We ran r²SCAN+U on Y2Mn3Sb3O14 [C2/m] and found that its hole effective mass at 3 degrees from the crystallographic c direction is 2.3 m0, its m* of holes at 3° from the normal to (100) is 4.8 m0 and its b-axis hole effective mass is 7.0 m0.
When He migration by the interstitial mechanism in HfZrO4 (ordered ferroelectric, charge 0) is calculated with CCSD(T) embedded in RPA+ (remark: this method missed its lab check), the migration barrier in the (0 1 0) plane is 1.40 eV.
We ran r²SCAN with HSE06 band edges on O vacancy in Ag2CdO4 [I41/a] and found that its number of unpaired electrons in the +2 charge state is 0.00, its number of unpaired electrons in the +1 charge state is 1, its number of unpaired electrons in the 0 charge state is 0.00 and its number of unpaired electrons in the -1 charge state is 1.
We ran r²SCAN+D3(BJ) on C₈H₁₂Cl₄N₄O₂V₂ [No. 2] (under 0.5 GPa) and found that its net spin moment is 0.1 μ_B/atom.
We ran r2SCAN on beta-sodium bisulphate and found that its V/N is 12 Å³/atom.
When BrCl₃Li₄ [No. 38] is calculated with PBEsol, the lowest ω_opt(Γ) (< 0 if imaginary) is 25.68 cm⁻¹, the orientationally averaged electronic relative permittivity εr,∞ is 2.539 and the mean long-wavelength refractive index is 1.593.
When Ir deposited on ZnSe(110) is calculated with r²SCAN with HSE06 band edges (remark: this method failed a lab check: a barrier's change between two contacts on one III–V crystal; this method failed a lab check: a barrier's change between two nitrides or other such compounds on Si or Ge), the n-type Schottky barrier is 0.74 eV and the p-type Schottky barrier is 1.56 eV.
When silicon(IV) oxide (SiO₂) [No. 9] is calculated with r2SCAN, the electron density-of-states effective mass is 0.56 m0, the Nc at 300 K is 1e+19 cm⁻³, the spacing of the two lowest CBs is 2.19 eV, the hole effective mass mp* is 3.3 m0, the density-of-states mass md* for holes is 5.8 m0 and the NV (300 K) is 3.5e+20 cm⁻³.
When GaN₅Sc₄ [No. 71] is calculated with HSE06 (remark: doubtful: it includes the strain energy of another functional's geometry), the formation energy per atom is -1.7 eV per atom.
We ran r2SCAN on CsIrTe₂ [No. 194] and found that its hole effective mass (harmonic mean over directions) is 1.081 m0.
We ran r²SCAN+rVV10 with HSE06 band edges on Fm-3m Co(100) on Pna21 LiB3O5(100) (remark: this method failed a lab check: a barrier's change between two metals on one substrate) and found that its n-type Schottky barrier is 3.74 eV and its p-type Schottky barrier is 4.67 eV.
We ran r2SCAN on AsO₅Sb [No. 15] and found that its conduction-band Fröhlich electron–phonon coupling constant is 1.73, its polaronic binding energy of a conduction electron is 115 meV, its electron-polaron mass m_pol is 0.61 m0 and its average energy of the polar longitudinal-optic modes is 65 meV.